Crystal  Space group  Functional  Result
NbAg  R-3m, rhombohedral  PET-OMAD-S (machine-learned potential)  cell volume (hexagonal axes) 102.2 Å³; number of formula units Z 3; volume per atom 17.04 Å³
Si5C3  Cm, monoclinic  DFT (PBEsol)  cell volume (Z = 2) 200.4 Å³; volume per atom 12.52 Å³
CdHgS2  P3m1, trigonal  rev-vdW-DF2  cell volume 316.9 Å³; number of atoms in the cell 12
V2Si2O8(OH)2·H2O  P21212  r2SCAN+U+rVV10  cell volume V 398.6 Å³; number of formula units Z 2
Zr2Zn3  P4/mbm, tetragonal  r2SCAN+D3(BJ)-ATM  unit cell volume (Z = 2) 175.7 Å³
CaF2·5H2O  P1, triclinic  r2SCAN meta-GGA  conventional cell volume 162.5 Å³; number of formula units Z 1
AlInAu2Sb4  P222, orthorhombic  DFT (PBEsol)  volume of the conventional unit cell 187.0 Å³; number of atoms in the cell 8; volume per atom 23.37 Å³
SnO2  P3221  PBE+D3(BJ)  cell volume V (Z = 3) 146.8 Å³